Simulation summary

[PBEsol+DMFT] PdMo in Pmma: linear specific heat coefficient γ = 4.276 mJ/(mol K²)